r2SCAN meta-GGA predicts that Na3UF8 (I4/mmm) has a cell volume (Z = 2) of 315.1 Å³.
PET-OMat-S+D3(BJ) (machine-learned potential) predicts that rhombohedral bismuth selenide (R$\bar{3}$m, rhombohedral) has a volume of the conventional unit cell (hexagonal axes, 15 atoms) of 425.3 Å³ and a volume per atom of 28.35 Å³.